{"formula": "HfZr3O8", "sg": "R-3m", "xc": "MACE-MPA-0 (machine-learned potential)", "unit-cell volume (hexagonal axes) [Å³]": 406.8, "number of atoms in the cell": 36}
{"formula": "VRu", "sg": "Imma", "xc": "PET-OMat-S (machine-learned potential)", "cell volume V (Z = 4) [Å³]": 108.5}
{"formula": "HfTi2Se6", "sg": "R-3", "xc": "HSE06+D3(BJ)", "volume of the unit cell (hexagonal axes, Z = 3) [Å³]": 579.0, "volume per atom [Å³]": 21.44}
{"formula": "Hf3Co2Ag3", "sg": "P-62m", "xc": "SevenNet-0 (machine-learned potential)", "unit cell volume [Å³]": 140.3, "number of atoms in the cell": 8}
{"formula": "CaHg6F8", "sg": "R-3m", "xc": "r²SCAN+rVV10", "unit cell volume (hexagonal axes, Z = 3) [Å³]": 837.4, "volume per atom [Å³]": 18.61}
{"formula": "Sc2Cu3Zn8Al6", "sg": "R-3m", "xc": "PBEsol", "conventional cell volume (hexagonal axes) [Å³]": 842.5, "number of formula units Z": 3}
{"formula": "Cu3Ge (tricopper germanide)", "sg": "Pm-3m", "xc": "r²SCAN+SOC", "volume of the unit cell [Å³]": 49.47, "number of formula units Z": 1, "volume per atom [Å³]": 12.37}
{"formula": "Ba2AlTaO6 (barium aluminum tantalate)", "sg": "P4/mmm", "xc": "PBE", "volume of the conventional unit cell (10 atoms) [Å³]": 131.6}
{"formula": "Hf2V3Co", "sg": "R-3m", "xc": "r2SCAN", "unit-cell volume (hexagonal axes) [Å³]": 277.7, "number of atoms in the cell": 18, "volume per atom [Å³]": 15.43}
{"formula": "Ti3MoRh", "sg": "Cmcm", "xc": "PET-MAD-S 1.6 (machine-learned potential)", "unit-cell volume [Å³]": 313.0, "number of formula units Z": 4}
{"formula": "Li6SnWS8", "sg": "P-42m", "xc": "PBE", "volume of the conventional unit cell (16 atoms) [Å³]": 450.4}
{"formula": "LiTaNb2O8", "sg": "P-1", "xc": "r²SCAN+rVV10", "unit-cell volume (Z = 4) [Å³]": 542.6}